First-principles data

According to rev-vdW-DF2, Sn1 Te8 Ti1 Zr2 (space group C2/m) has a cell volume of 745.8 Å³, a number of atoms in the cell of 24 and a volume per atom of 31.08 Å³.
At the DFT-r2SCAN level, La1 Pb2 S3 (space group P-3m1) shows a volume of the conventional unit cell of 165.4 Å³ and a number of formula units Z of 1.
At the DFT-r2SCAN level, Br3 Cl3 Cs2 Te1 (space group Cm) shows a unit cell volume (Z = 2) of 637.5 Å³.
At the DFT-r2SCAN level, Al1 Au3 O4 (space group Cccm) shows a conventional cell volume of 470.4 Å³ and a number of formula units Z of 4.
According to PET-OMat-S+D3(BJ) (machine-learned potential), antifluorite lithium telluride has a volume of the unit cell of 254.5 Å³ and a number of atoms in the cell of 12.
At the DFT-r2SCAN level, Ru4ZnAl5 (space group P4/mmm) shows a volume of the conventional unit cell (Z = 1) of 135.0 Å³.
At the DFT-r2SCAN level, Cu1 Ta1 (space group P4/nmm) shows a cell volume V of 120.1 Å³ and a number of atoms in the cell of 8.
According to DFT (LDA), rutile germanium dioxide (space group P42/mnm) has a cell volume V of 55.19 Å³ and a number of formula units Z of 2.
According to DFT-r2SCAN, Hf3 Si4 Zr2 (space group P41212) has a unit-cell volume (36 atoms) of 646.6 Å³.
According to DFT-PBEsol, Co1 Mo1 Nb1 Ru1 (space group Pmmm) has a unit cell volume of 56.10 Å³ and a number of atoms in the cell of 4.
At the DFT-r2SCAN level, C2 N6 Ta2 Ti5 (space group C2/m) shows a volume of the unit cell (Z = 2) of 312.3 Å³.
According to DFT-r2SCAN, Ba24 Cr1 O36 Zr5 (space group P-1) has a cell volume of 1201 Å³, a number of formula units Z of 1 and a volume per atom of 18.19 Å³.
At the DFT-r2SCAN level, Co1 Se4 Sr2 (space group Pc) shows a volume of the conventional unit cell of 352.9 Å³ and a number of atoms in the cell of 14.
According to HSE06+D3, sulfur dioxide (SO2) (space group Aea2) has a unit-cell volume (12 atoms) of 227.9 Å³ and a volume per atom of 18.99 Å³.
According to optB88-vdW, Ge1 Sc2 Se2 Te2 (space group Imm2) has a cell volume V (Z = 2) of 378.0 Å³ and a volume per atom of 27.00 Å³.
According to SevenNet-l3i5 (machine-learned potential), Pt1 Ru6 (space group R-3m) has a unit cell volume (hexagonal axes) of 299.0 Å³, a number of atoms in the cell of 21 and a volume per atom of 14.24 Å³.